Computed values

* Ba3Np2PuO9 (space group C2/m, No. 12): r2SCAN hole mass along the b-axis 9.5 m_e, hole effective mass along [101] 9.9 m_e
* Ag2S3 (space group Fdd2): r2SCAN magnetic moment 0.0 Bohr magnetons per atom
* Sc2Se3 (space group Pnma), +3% biaxial strain in the (001) plane: vdW-DF3-opt1 (remark: doubtful: the gap is so narrow that the bands may be crossed or inverted) calculated electronic band gap 0.1 eV [experimental value: unstrained Sc2Se3 (Fddd): band gap = 2.13 eV]
* Sr2AmTaO6 (space group P2_1/c, No. 14): r2SCAN Vzz at the Sr nucleus -5.26 ×10²¹ V/m², (Vxx − Vyy)/Vzz at the Sr site 0.20, magnitude of CQ(Sr) 38.8 MHz, highest ν_NQR(Sr) 6.44 MHz, Vzz at the Ta nucleus 4.29 ×10²¹ V/m², (Vxx − Vyy)/Vzz at the Ta site 0.69
* PdIn6Ga2O8 (space group Fm-3m, No. 225), electrons in the conduction band: HSE06 + spin-orbit coupling peak relaxation-time-normalized power factor at 600 K with S at least 100 μV K⁻¹ in absolute value 5.0 ×10¹⁰ W/(m K² s), peak relaxation-time-normalized power factor at 900 K with S at least 100 μV K⁻¹ in absolute value 13 ×10¹⁰ W/(m K² s)
* perovskite LaTmO3, Zr_Tm center: r2SCAN with HSE06 band edges (remark: 4f levels left out) charge-state transition level (+1/0) referenced to the VBM 5.25 eV, donor ionization energy (+1/0) 1.19 eV, acceptor ionization energy (0/−1) 5.50 eV, charge-state transition level (0/−1) under the CBM 0.95 eV, charge-state transition level (−1/−2) referenced to the VBM 5.52 eV, charge-state transition level (−1/−2) under the CBM 0.93 eV
* monoclinic PrAl3(BO3)4, (1 1 -1) surface plane, top layer 2 O, then O, Al, O and B3O2, from the bulk band edges: HSE06 (remark: 4f levels left out) surface electron affinity χ 1.5 eV
* BeCN2 (space group P2_1/c, No. 14): r2SCAN B0 192 GPa
* LaAuZn2Al (space group Imm2, No. 44): AM05 DOS within ~0.2 eV of EF 0.621 states/eV per atom
* Sr3GeO (space group Pnma), O vacancy: HSE06 (remark: further charges may be stable) charge-state transition level (+1/0) referenced to the VBM 0.35 eV, donor ionization energy (+1/0) 0.38 eV
* Rb3MnH5 (space group I4/mcm, No. 140): r2SCAN phonon cut-off frequency ν_max 1413 cm^-1, maximum longitudinal phonon frequency at the Gamma point 1408 cm^-1, ⟨ωph⟩ 433 cm^-1, Debye characteristic temperature from the first moment of the phonon spectrum 831 K, largest phonon DOS gap 631 cm^-1, zero-point energy correction 80.6 meV per atom
* V5S2Se2 (space group I4/m, No. 87), statistically disordered mixed crystal: r2SCAN (remark: The cell didn't keep the structure that is given, since the atoms of one kind of site moved 0.16 Å together, so its values are those of a distorted form) avg. interatomic distance for bonded V–S pairs 2.51 Å, avg. interatomic distance for bonded V–Se pairs 2.61 Å